Simulation summary

formula	symmetry	method	result
Na2PtGe	Cmcm	r2SCAN meta-GGA	density 5.98 g/cm³; cohesive energy 3.23 eV/atom; states at Fermi level 0.38 per eV per atom
Rb₂TlAlF₆	Fm3̄m	r2SCAN meta-GGA	density 4.90 g/cm³; energy above competing phases 14 meV/atom; cohesive energy 4.42 eV/atom